Computed values

When Rb2Hf2O5 (space group P4/mmm) is calculated with SevenNet-l3i5 (machine-learned potential), the volume of the conventional unit cell is 151.3 Å³, the number of atoms in the cell is 9 and the volume per atom is 16.81 Å³.
We ran PET-MAD-S 1.6 (machine-learned potential) on Cs4AsI (space group R-3m) and found that its conventional cell volume (hexagonal axes, 18 atoms) is 1059 Å³ and its volume per atom is 58.82 Å³.
When Sr2Rh3IrGe4 (space group P-4m2) is calculated with DFT (r2SCAN), the cell volume is 190.7 Å³, the number of atoms in the cell is 10 and the volume per atom is 19.07 Å³.
When HgMg4STe4 (space group R3m) is calculated with DFT (r2SCAN), the unit cell volume (hexagonal axes) is 952.6 Å³, the number of formula units Z is 3 and the volume per atom is 31.75 Å³.
We ran DFT (r2SCAN) on Ca4LaIr (space group I4/m) and found that its volume of the conventional unit cell is 453.8 Å³ and its number of atoms in the cell is 12.
When KScSe2 (space group P6_3/mmc) is calculated with hybrid DFT (HSE06), the conventional cell volume (8 atoms) is 209.4 Å³.
When CuAl4 (space group I4/m) is calculated with EAM (force field), the volume of the unit cell is 157.8 Å³ and the number of formula units Z is 2.
We ran HSEsol on CaMn2O4 (space group Pbcm) and found that its volume of the conventional unit cell (28 atoms) is 295.7 Å³.
We ran r2SCAN+D3(BJ)-ATM on scheelite LuVO4 and found that its unit cell volume (24 atoms) is 269.7 Å³.
We ran HSEsol on Cs3Au3Bi2 (space group R-3m) and found that its cell volume (hexagonal axes, 24 atoms) is 886.8 Å³.
When Rb2TeBr4 (space group I4/mmm) is calculated with optB88-vdW, the unit cell volume (14 atoms) is 530.2 Å³.
When HoAu3 (space group P6_3/mmc) is calculated with DFT (PBE), the unit-cell volume (8 atoms) is 161.0 Å³ and the volume per atom is 20.12 Å³.
We ran PET-OMAD-S+D3(BJ) (machine-learned potential) on In2AlAs3 (space group I-4m2) and found that its unit-cell volume (Z = 2) is 306.4 Å³.
When ReMn2Sn (space group Fm-3m) is calculated with DFT-LDA (remark: doubtful), the volume of the conventional unit cell is 211.5 Å³ and the number of atoms in the cell is 16.
We ran DFT (PBEsol) on PbMgSSe (space group R3m) and found that its unit cell volume (hexagonal axes, Z = 3) is 275.0 Å³.
When Mn3F8 (space group Cc) is calculated with r2SCAN+U+rVV10, the unit cell volume (Z = 4) is 575.5 Å³ and the volume per atom is 13.08 Å³.
We ran r2SCAN+rVV10 on Y5Sb2Te2 (space group Cmce) and found that its conventional cell volume (36 atoms) is 995.8 Å³.
We ran DFT (PBEsol) on In2SbAs (space group P-4m2) and found that its cell volume (4 atoms) is 125.6 Å³ and its volume per atom is 31.39 Å³.
We ran r2SCAN+U+rVV10 on åkermanite-type Ba2CoGe2O7 and found that its unit-cell volume is 387.4 Å³ and its number of formula units Z is 2.
We ran GFN1-xTB (tight binding) on Al3GaAs4 (space group Pm-3m) and found that its unit cell volume is 137.5 Å³, its number of atoms in the cell is 8 and its volume per atom is 17.19 Å³.
We ran DFT (PBEsol) on Fe5GaAl2 (space group P4/mmm) and found that its unit cell volume (Z = 2) is 179.3 Å³.
When La5Si3O (space group I4/mcm) is calculated with DFT (r2SCAN), the cell volume V is 940.0 Å³ and the number of atoms in the cell is 36.
We ran DFT (r2SCAN) on ZnSe (space group P6_3/mmc) and found that its unit cell volume (Z = 2) is 75.85 Å³.
When YCo2Si (space group Cmcm) is calculated with SevenNet-0 (machine-learned potential), the unit cell volume (16 atoms) is 249.7 Å³ and the volume per atom is 15.60 Å³.